Calculated properties

HfPtSn (F-43m) by DFT (r2SCAN) → modulus of rigidity (G) 73.5 GPa, E 190 GPa, Poisson coefficient 0.29, mass density 12.8 g cm⁻³, bulk modulus of elasticity 153 GPa, universal anisotropic index 0.11
MgGeAs2 (I-42d), +1.2% biaxial strain in the (100) plane by SevenNet-l3i5+D3(BJ) (machine-learned potential) → average volume per atom 24.9 Å^3/atom
Zr3Br4Cl2 (P3m1) by r2SCAN+rVV10 → ab-plane effective electron mass 0.72 m_0, effective electron mass in the c direction 0.84 m_0
Rh3Ir2Zn (P4/mmm) by DFT (r2SCAN) → n(Rh 4d) per atom summed over filled states 8.3, barycentre of the filled part of the Rh 4d band referenced to the Fermi energy -3.07 eV, n(Ir 5d) per atom summed over filled states 7.8, barycentre of the filled part of the Ir 5d band referenced to the Fermi energy -3.77 eV, n(Zn 3d) per atom summed over filled states 10, barycentre of the filled part of the Zn 3d band referenced to the Fermi energy -7.24 eV
Hf (P6/mmm) by PBEsol + SOC → transition temperature Tc calculated with μ* set to 0.10 0.66 K, transition temperature Tc calculated with μ* set to 0.16 0.11 K
NbV4Ir5 (P4/mmm) by DFT (r2SCAN) → modulus of the V atomic spin moment with SO coupling 0.74 μ_B
amorphous La53Al41Zr6 oxide by r2SCAN+rVV10 (remark: a learned potential made the glass; this method failed its lab check; its conductivities tend to be low) → κAF(300 K) 0.763 W/m-K, thermal diffusivity (300 K) 0.349 mm²/s
FeCuSb (P4/nmm), (100) surface, ending in half a plane of FeCuSb over FeCuSb by DFT (r2SCAN) → isotropic part of the surface stress tensor (positive for tension) -0.1 N/m
Au5CaSi2 (Immm) by DFT (r2SCAN) → electronic density of states N(EF) with SO coupling 0.29 per eV per atom
TiBi2Tl3Te6 (C2/m) by r2SCAN+rVV10 → Vzz at the Bi nucleus 1.97 ×10²¹ V/m², asymmetry parameter η of the Bi EFG tensor 0.50, magnitude of the Bi quadrupole coupling constant 20.1 MHz, highest-frequency Bi NQR line 3.28 MHz, Vzz at the Ti nucleus 6.00 ×10²¹ V/m², asymmetry parameter η of the Ti EFG tensor 0.45
Co2RhSn3 (Cmmm) by DFT (r2SCAN) → modulus of the Co atomic spin moment with SO coupling 1.25 μ_B
K2N2Cl (C2/m) by PET-OMAD-S (machine-learned potential) → average volume per atom 23.3 Å^3/atom